Computed values

Sc4ZrZn in P4/mmm | GGA-PBEsol | conventional cell volume (6 atoms) 129.6 Å³
CuIn₄ in I4/mmm | PET-OMat-S (machine-learned potential) (remark: doubtful: it relaxed to a cell whose proportions differ from the given one's by over 8%) | cell volume 235.0 Å³ | number of formula units Z 2
K₂InCl₅ in C2 | CAM-B3LYP+SOC | conventional cell volume (16 atoms) 574.9 Å³
Au₂HgSiSSe₃ in Cm | r2SCAN meta-GGA | volume of the conventional unit cell (Z = 2) 404.4 Å³
KCu₂F₆ in Ima2 | r2SCAN+rVV10 | conventional cell volume (Z = 4) 510.8 Å³
SnZnO₂ in Imma | rev-vdW-DF2 | unit cell volume (Z = 4) 276.2 Å³
MgZn₂O₃ in Cmc2₁ | GGA-PBE | unit cell volume (Z = 4) 295.6 Å³
Mo₃Hg in Pm3̄n | HISS | conventional cell volume (8 atoms) 128.2 Å³